r2SCAN predicts that Nb₂CuAl₃ (R-3m) has a unit cell volume (hexagonal axes, 18 atoms) of 271.3 Å³.
r2SCAN+U gives LiFeAsO₄ (lithium iron arsenate) (Imma) a unit cell volume (Z = 4) of 284.5 Å³ and a volume per atom of 10.16 Å³.
optB88-vdW gives B₆Sb (R-3m) a unit cell volume (hexagonal axes) of 438.4 Å³ and a number of formula units Z of 6.
HSE06 predicts that La₃ThO₅N (P-3m1) has a unit cell volume (20 atoms) of 325.8 Å³ and a volume per atom of 16.29 Å³.
r2SCAN+rVV10 gives La₄PtPd₃ (Pmm2) a unit cell volume (8 atoms) of 200.7 Å³ and a volume per atom of 25.08 Å³.
r2SCAN+rVV10 predicts that Mg(OH)₂·H₂O (C2) has a unit cell volume of 123.5 Å³, a number of atoms in the cell of 16 and a volume per atom of 7.720 Å³.
r2SCAN predicts that ZrPd₆Ag (P4/mmm) has a unit cell volume of 126.0 Å³ and a number of formula units Z of 1.
r2SCAN gives PbFCl-type PrOCl (P4/nmm) a unit cell volume (Z = 2) of 114.3 Å³.
r2SCAN gives ScIn₃AlN₅ (Imm2) a unit cell volume of 284.1 Å³, a number of atoms in the cell of 20 and a volume per atom of 14.21 Å³.
PBEsol gives SrNi₂Ga₂ (I4/mmm) a unit cell volume (10 atoms) of 176.5 Å³.
optB88-vdW predicts that LaZnSi (P4/nmm) has a unit cell volume (6 atoms) of 138.7 Å³ and a volume per atom of 23.12 Å³.
r2SCAN predicts that Y₂FePt₄Ge₃ (P-4m2) has a unit cell volume of 181.3 Å³ and a number of atoms in the cell of 10.
r2SCAN gives MgZr₂Pd₉ (P4/mmm) a unit cell volume of 189.1 Å³ and a number of formula units Z of 1.
MACE-MPA-0 (machine-learned potential) gives W₂VMo (Fm-3m) a unit cell volume (16 atoms) of 245.2 Å³.
r2SCAN gives Mg₄Zr₃N₇ (R3) a unit cell volume (hexagonal axes) of 476.3 Å³ and a number of formula units Z of 3.
PBE predicts that RbMnCrF₆ (P4₂/mmc) has a unit cell volume (Z = 2) of 273.8 Å³.
PBEsol gives Ta₄CoFe₃ (I4/mmm) a unit cell volume of 445.0 Å³ and a number of atoms in the cell of 32.
HISS predicts that Ni₃InSn₂ (Cmmm) has a unit cell volume of 199.9 Å³ and a number of atoms in the cell of 12.
r2SCAN+D3(BJ) gives Bi₇SbTe₁₂ (Pm) a unit cell volume (Z = 1) of 697.5 Å³.
r2SCAN+rVV10 predicts that PdSbTe (P21/c) has a unit cell volume of 296.3 Å³, a number of formula units Z of 4 and a volume per atom of 24.69 Å³.
PBEsol predicts that Fe₃Al (triiron aluminide) (Fm-3m) has a unit cell volume of 181.3 Å³, a number of atoms in the cell of 16 and a volume per atom of 11.33 Å³.
r2SCAN gives KNaTl₂O₂ (Cm) a unit cell volume (12 atoms) of 264.3 Å³.
PET-MAD-S 1.6 (machine-learned potential) predicts that CsKLi₂ZrSe₄ (P2) has a unit cell volume of 279.1 Å³ and a number of atoms in the cell of 9.
r2SCAN+SOC predicts that Mg2Rh2P (P4/mbm) has a unit cell volume (10 atoms) of 157.3 Å³.
HSE06 predicts that YBiSc₂S₆ (R3) has a unit cell volume (hexagonal axes) of 700.8 Å³, a number of atoms in the cell of 30 and a volume per atom of 23.36 Å³.
PBEsol predicts that FeSN (Pmn2₁) has a unit cell volume of 59.32 Å³, a number of formula units Z of 2 and a volume per atom of 9.887 Å³.
PBEsol predicts that Te₃SeO₈ (C2) has a unit cell volume of 345.6 Å³ and a number of formula units Z of 2.
PBE+D3(BJ) gives hawleyite (cadmium sulfide) a unit cell volume (8 atoms) of 204.6 Å³.
HSE06 gives RbBiSTe (R3m) a unit cell volume (hexagonal axes, 12 atoms) of 402.4 Å³.
PET-MAD-S 1.6 (machine-learned potential) predicts that CsCu2Cl3 (Cmcm) (remark: doubtful: it relaxed to a cell whose proportions differ from the given one's by over 8%) has a unit cell volume (Z = 4) of 618.5 Å³.
PET-MAD-S 1.6 (machine-learned potential) gives Ga₂O₃ (gallium oxide) (C2/m) a unit cell volume of 331.3 Å³ and a number of formula units Z of 6.
PBEsol predicts that Zn₂ZrN₂ (P-3m1) has a unit cell volume of 61.68 Å³, a number of atoms in the cell of 5 and a volume per atom of 12.34 Å³.